Calculated properties

crystal	space group	case	observed	theory	remark	result
Rh3IrAl4	P4/mmm	-	-	DFT (r2SCAN)	-	lattice parameter a 2.980 angstrom; unit cell dimension c 11.94 angstrom; ρ 9.537 g/cc; mean nearest-neighbor separation 2.579 angstrom; distance from rhodium to the closest atom in its first coordination shell 2.575 angstrom; maximum distance from Rh to its first-shell neighbors 2.581 angstrom
In3GaS4	Cm	+2% isotropic strain within the (100) plane	-	rev-vdW-DF2	-	calculated direct gap E_g,dir 0.296 eV
ZrWO4	I41/amd	-	-	r2SCAN+U	-	average second-order on-site IFC of Zr atoms 273 N/m; average second-order on-site IFC of W atoms 385 N/m; average second-order on-site IFC of O atoms 231 N/m
MnAgZn6	P4/mmm	-	-	DFT (r2SCAN)	-	ε_2 at 0.5 eV excluding the intraband (Drude) term 50; ε_2 at 0.75 eV excluding the intraband (Drude) term 33; ε_2 at 1 eV excluding the intraband (Drude) term 24; ε_2 at 1.25 eV excluding the intraband (Drude) term 29; ε_2 at 1.5 eV excluding the intraband (Drude) term 34; ε_2 at 2 eV excluding the intraband (Drude) term 22
Sr7W4O19	C2/m	holes	-	r2SCAN+SOC	The holes are so heavy that they may hop rather than move in bands, which the calculation assumes	thermopower at 300 K for a doping level of 1e+18 cm⁻³ 774 μV K⁻¹; thermopower at 300 K for a doping level of 1e+19 cm⁻³ 576 μV K⁻¹; thermopower at 300 K for a doping level of 1e+20 cm⁻³ 378 μV K⁻¹; thermopower at 300 K for a doping level of 1e+21 cm⁻³ 185 μV K⁻¹
LaMnCuGe2(001)	I-4m2	-	-	DFT (r2SCAN)	-	surface formation energy 1.24 J m⁻²
Zr2CuAl8	P4/mmm	-	-	DFT (r2SCAN)	-	DOS(E_F) 0.37 per eV per atom
β-Sn(301)	-	-	Sn (I41/amd): mean surface energy = 0.685 J/m² (solid-vapour, at the melting point)	DFT (r2SCAN)	perhaps lowered by a distortion	surface formation energy 0.49 J m⁻²
bixbyite Lu2O3 (100) on top of orthorhombic ScAlN2 (010) [wurtzite (10-10)]	-	-	-	r2SCAN+rVV10	-	work of separation W_sep 1.99 J m⁻²; closest atomic contact across the interface 2.00 angstrom; interface dipole potential step ΔV -0.47 eV
URu6P4	P-6m2	-	-	DFT (r2SCAN)	-	J_s 0.14 T; spin polarization at the Fermi level 35 %
BaLaCuSe2S	Cmcm	-	-	r2SCAN+rVV10	-	hole mass along the a-axis 0.87 mₑ; m*_h,b 1.1 mₑ; hole effective mass along the c axis 2.5 mₑ
SrMg(SO4)2	R-3	-	-	DFT (r2SCAN)	-	single-axis rms displacement u_rms (Sr, 0 K) 0.046 angstrom; single-axis rms displacement u_rms (Mg, 0 K) 0.052 angstrom; single-axis rms displacement u_rms (S, 0 K) 0.041 angstrom; single-axis rms displacement u_rms (O, 0 K) 0.060 angstrom
Ba3NiRu2O9	P-3m1	-	-	DFT (r2SCAN)	-	mean-field transition temperature T_MF 477 K
Ag2ZnIn2S5	Cm	substitutional vanadium on the zinc site	-	r2SCAN with HSE06 band edges	further charges may be stable	(0/+) defect level above the top of the valence band 1.11 eV; (0/+) defect level below the bottom of the conduction band 0.13 eV
GaCrO3(40-1)	C2/m	-	-	DFT (r2SCAN)	-	surface formation energy 1.19 J m⁻²
2H-AlN	-	point defect Ru_Al, at the chemical potential limit most favorable to the defect	-	r2SCAN with HSE06 band edges	-	formation energy with the Fermi level at midgap 4.53 eV
BaSr2Mg2Ga2	R-3m	-	-	DFT (r2SCAN)	-	ε_2 at 3 eV excluding the intraband (Drude) term 8.6; ε_2 at 5 eV excluding the intraband (Drude) term 3.9
Gd3CuSnS7	P63	300 K	-	DFT (r2SCAN)	-	phonon frequency at 50% of cumulative κ_lat (grain size 100 nm) 36 cm-1; phonon frequency at 90% of cumulative κ_lat (grain size 100 nm) 99 cm-1
MgCl2 on MoTe2	-	-	-	r2SCAN+rVV10 with HSE06 band edges	this method failed a lab check: barrier for holes	hole barrier from the bottom layer into the top layer 4.18 eV
La2Ru3Zn	R-3m	-	-	DFT (r2SCAN)	metallic, and in good metals electrons carry most of the heat	Pugh's ratio B/G 6.02; longitudinal speed of sound 3.98 km/s; S-wave velocity V_S 1.47 km/s; v_m 1.67 km/s; Debye temperature (Θ_D) 186 K; minimal lattice thermal conductivity (k_min) 0.54 W m⁻¹ K⁻¹
BeCdSi2P4	I-4	holes	-	HSE06+SOC	-	thermopower at 300 K for a doping level of 1e+18 cm⁻³ 502 μV K⁻¹; thermopower at 300 K for a doping level of 1e+19 cm⁻³ 311 μV K⁻¹; thermopower at 300 K for a doping level of 1e+20 cm⁻³ 149 μV K⁻¹; thermopower at 300 K for a doping level of 1e+21 cm⁻³ 70 μV K⁻¹
Mn3Ru	Fm-3m	-	-	DFT (r2SCAN)	-	B_0 130 GPa
Ba3CaTc2O9	P-3m1	-	-	DFT (r2SCAN)	-	magnitude of the Tc quadrupole coupling constant 14.1 MHz; highest-frequency Tc NQR line 2.35 MHz
Te3Se	P4/mmm	-	-	r2SCAN+rVV10	-	bare Drude plasma energy 10.42 eV; minimum Drude plasma frequency over polarization directions 10.26 eV; lowest plasmon energy 5.70 eV; quasi-static Q_LSPR (−ε_1/ε_2) at 633 nm 11; fraction of incident sunlight absorbed by an opaque specimen 3 %; VLT (10 nm film) 27 %